Computed values

r2SCAN meta-GGA run on Cu2InO4 (I41/a, no. 88) finished: total magnetic moment per formula unit = 0.00 μB
r2SCAN meta-GGA run on C2Co2LiO7 (Cc, no. 9) (remark: another spin order may be lower) finished: net magnetic moment = 1.00 μB per formula unit
r²SCAN+rVV10 run on TbInSb2 (P21/m) (remark: 4f moments left out) finished: total spin moment = 0.00 μB per formula unit
r2SCAN meta-GGA run on IRu2Y2 (P-6m2, no. 187) (remark: the magnetic order is undecided) finished: net moment = 1.12 μB/formula unit
r2SCAN meta-GGA run on Sr3Ge2B6O16 (P-1) finished: total spin moment = 0.00 μB/formula unit
r2SCAN meta-GGA run on BaCdSnTe4 (I-4, no. 82) finished: total spin moment per formula unit = 0.00 μB
r2SCAN meta-GGA run on AcAl12N24Sc11 (Pm, no. 6) finished: magnetic moment = 0.00 μB/formula unit
WC run on Al3Cd2CrS8 (R-3m, no. 166) (remark: another spin order may be lower) finished: net moment = 3.00 μB/formula unit
HSE06 hybrid DFT run on pyrochlore Y2Ti2O7 (Fd-3m) finished: total magnetic moment per formula unit = 0.00 Bohr magnetons
r2SCAN meta-GGA run on Na3Os5Pb2 (P3m1, no. 156) finished: total magnetic moment = 0.00 μB/formula unit
r²SCAN+rVV10 run on Cl6LiTeTl (P312, no. 149) finished: magnetic moment = 0.00 μB/formula unit
r²SCAN+rVV10 run on Fe2MnSe4 (Pban, no. 50) finished: net magnetic moment = 0.00 μB/formula unit